Computed values

tetragonal Ir₂Fe₅Mn in P4/mmm | r²SCAN | conventional cell volume 102.5 Å³ | number of atoms in the cell 8
half-Heusler LiMgP in F-43m | r2SCAN+rVV10 | unit cell volume 213.0 Å³ | number of formula units Z 4 | volume per atom 17.75 Å³
monoclinic MoTa₄C₅ in C2/m | PET-OMAD-S (machine-learned potential) | unit-cell volume 216.2 Å³ | number of atoms in the cell 20 | volume per atom 10.81 Å³
orthorhombic ordered Zr₂AuZn₀.₇₅Hg₀.₂₅ in Immm | PET-OMAD-S (machine-learned potential) | unit-cell volume (32 atoms) 596.7 Å³ | volume per atom 18.65 Å³
tetragonal ordered SrZr₀.₅Ti₀.₅O₃ in I4/m | GGA-PBEsol | unit cell volume (20 atoms) 254.7 Å³ | volume per atom 12.73 Å³
monoclinic ReTlOCl₅ in C2 | r2SCAN+rVV10 | volume of the conventional unit cell 768.0 Å³ | number of formula units Z 4
triclinic Mo₆V₃Ta in P1̄ | r²SCAN | unit cell volume (20 atoms) 302.2 Å³
hexagonal Ti₃₇S₄₀ in P6̄m2 | r²SCAN | volume of the conventional unit cell (Z = 1) 1190 Å³
orthorhombic Tl₂BeGeTe₄ in Fmm2 | r²SCAN | conventional cell volume (Z = 12) 2911 Å³
tetragonal Ni₃Co in I4/mmm | r²SCAN | unit cell volume 84.36 Å³ | number of formula units Z 2
K2CdGeO4 in I-4 | SevenNet-l3i5 (machine-learned potential) | unit-cell volume (Z = 2) 281.4 Å³
rhombohedral NiPtHf₂Ge₂ in R3m | GGA-PBEsol | cell volume V (hexagonal axes, Z = 3) 316.2 Å³ | volume per atom 17.57 Å³
monoclinic Zr₂Hf₂S₅Se₃ in Pm | r2SCAN+D3(BJ) | unit cell volume 283.0 Å³ | number of formula units Z 1
tetragonal Sn₄Mn₉Ba in I4/mcm | GGA-PBE | volume of the unit cell (Z = 4) 990.1 Å³
trigonal In₃NPAs in P3m1 | r²SCAN | conventional cell volume 138.0 Å³ | number of formula units Z 1 | volume per atom 23.00 Å³
tetragonal PtRhW₂ in P4/mmm | r²SCAN | volume of the conventional unit cell 59.72 Å³ | number of formula units Z 1 | volume per atom 14.93 Å³
tetragonal BiBa₄TeSBr in I4̄m2 | rVV10 | volume of the conventional unit cell 650.0 Å³ | number of formula units Z 2
monoclinic OsGe₂ in C2/m | revPBE+D3 | volume of the conventional unit cell 184.7 Å³ | number of formula units Z 4
ZrMnAu2 in P21/m | r²SCAN | conventional cell volume 144.9 Å³ | number of formula units Z 2
LaOsSi in P4/nmm | r²SCAN | unit cell volume (Z = 2) 130.7 Å³ | volume per atom 21.78 Å³
hexagonal Mo₁₄Rb₄N₂₁ in P6̄ | GGA-PBEsol | cell volume V (Z = 1) 490.2 Å³
clinopyroxene InNaGe₂O₆ | HSE06 | unit cell volume (Z = 4) 508.8 Å³
monoclinic ZrO₂ in P2₁/c | PET-OMAD-S (machine-learned potential) | unit cell volume (Z = 4) 139.3 Å³
trigonal Zr₂PtS₃Se₃ in P3m1 | r2SCAN+rVV10 | unit-cell volume 205.2 Å³ | number of formula units Z 1 | volume per atom 22.80 Å³